Computed values

According to r2SCAN+rVV10, GaB$_{3}$N$_{3}$P(11-20) surface (No. 156) (7.2 Å thin film) has a computed band gap of 0.93 eV.

At the DFT (r2SCAN) level, KSi$_{2}$BO$_{6}$ (No. 19) shows a static permittivity of 5.7.